Simulation summary

According to r²SCAN+U, bonshtedtite (Na3Fe(CO3)(PO4)) has a Pugh's ductility index (B/G) of 3.80, a longitudinal wave velocity of 5.64 km s⁻¹, a transverse elastic wave velocity vt of 2.49 km s⁻¹, a mean sound velocity vm of 2.81 km s⁻¹, a T_Debye of 369 K and a κL,min of 1.1 W m-1 K-1.